Calculated properties

r2SCAN meta-GGA run on orthorhombic Mo₂NbFeSe₈ in Pmm2 finished: mean-field ordering temperature = 529 K, Curie-Weiss temperature θ_CW = 529 K
r2SCAN meta-GGA run on orthorhombic Pd₃Ti₂Sc in Cmmm finished: mean-field ordering temperature = 305 K, Curie-Weiss temperature θ_CW = 124 K, magnon band width = 367 meV